Formula & Symmetry & Theory & Remark & Result \\
\hline
Mn3Rh2Se8 & C2/m & r²SCAN+rVV10 & not the ground state & magnetic moment per formula unit 11.00 μB \\
WTe2 & Pnma, orthorhombic & r2SCAN & - & net magnetic moment 0.00 μB per formula unit \\